First-principles data

Task: estimate the r²SCAN result for SnPt₄Rh₄ in I4/mmm, no. 139.
Answer: atomic volume 15.0 Å³/atom